crystal & space group & method & result \\
\hline
tetragonal AgGaGeSe$_4$ & I$\bar{4}$ & GGA-PBEsol & volume of the unit cell (Z = 2) 341.2 Å³; volume per atom 24.37 Å³ \\
Ga3Al3Te2SeS3 & P31m & MACE-MPA-0+D3(BJ) (machine-learned potential) & volume of the unit cell 305.9 Å³; number of formula units Z 1 \\
tetragonal BaSrW$_2$O$_8$ & I$\bar{4}$m2 & r²SCAN & volume of the unit cell (24 atoms) 435.4 Å³ \\
tetragonal SrMgO$_2$ & P4/mmm & AM05 & volume of the unit cell 55.82 Å³; number of atoms in the cell 4 \\
tetragonal CsNaMg$_2$P$_2$ & P4mm & GGA-PBEsol & volume of the unit cell (6 atoms) 158.3 Å³; volume per atom 26.39 Å³ \\
tetragonal In$_5$AlAs$_6$ & P$\bar{4}$m2 & GGA-PBEsol & volume of the unit cell (Z = 1) 327.3 Å³; volume per atom 27.28 Å³ \\
trigonal YAgTe$_2$ & P$\bar{3}$m1 & r2SCAN+rVV10 & volume of the unit cell 113.4 Å³; number of formula units Z 1 \\
orthorhombic Be$_2$HgZnSeTe$_3$ & Pmm2 & r²SCAN & volume of the unit cell 204.2 Å³; number of formula units Z 1 \\
orthorhombic Zr$_2$Nb$_2$CoIrSi$_4$ & C222 & BEEF-vdW & volume of the unit cell (Z = 2) 327.6 Å³; volume per atom 16.38 Å³ \\
triclinic CoNi$_3$Pt$_4$ & P1 & r²SCAN & volume of the unit cell 105.8 Å³; number of atoms in the cell 8 \\
tetragonal AlVGe & P4/nmm & r²SCAN & volume of the unit cell (6 atoms) 92.14 Å³; volume per atom 15.36 Å³ \\
TmHf3Ni4 & Pm & r²SCAN & volume of the unit cell 132.0 Å³; number of atoms in the cell 8; volume per atom 16.50 Å³ \\
orthorhombic TiPdGeSi & Pmn2$_1$ & optPBE-vdW & volume of the unit cell (Z = 2) 125.8 Å³; volume per atom 15.73 Å³ \\
Ca2AgMg & Amm2 & HSE & volume of the unit cell (8 atoms) 244.8 Å³ \\
hexagonal NaCdP & P6$_3$/mmc & HSE & volume of the unit cell (6 atoms) 137.1 Å³; volume per atom 22.85 Å³ \\
tetragonal Sc$_4$Pd$_4$SnPb & P4/m & GGA-PBEsol & volume of the unit cell (10 atoms) 187.6 Å³; volume per atom 18.76 Å³ \\